Calculated properties

Within r2SCAN+U+rVV10, Ag3CrCl8 [No. 21] is found to have a cell volume V of 562.8 Å³ and a number of formula units Z of 2.
Co2PdNi [No. 119] was studied in DFT-PBEsol, where its cell volume V (Z = 2) equals 92.67 Å³.
PbMg2ZnTe4 [Pmm2] was studied in hybrid DFT (HSE06), where its cell volume V (8 atoms) equals 283.2 Å³.
Ag5Se [No. 189] was studied in DFT-PBEsol, where its cell volume V (Z = 1) equals 103.6 Å³.
Within DFT-PBEsol, YWN3 [No. 12] is found to have a cell volume V (20 atoms) of 282.4 Å³ and a volume per atom of 14.12 Å³.
Within DFT (r2SCAN), CeIr2Sn2 [No. 129] is found to have a cell volume V of 216.0 Å³ and a number of atoms in the cell of 10.
Within DFT-PBE, Zr2V3N5 [No. 166] is found to have a cell volume V (hexagonal axes, 30 atoms) of 302.7 Å³.
Within GFN1-xTB (tight binding), wurtzite GeC [P63mc] is found to have a cell volume V (4 atoms) of 49.71 Å³ and a volume per atom of 12.43 Å³.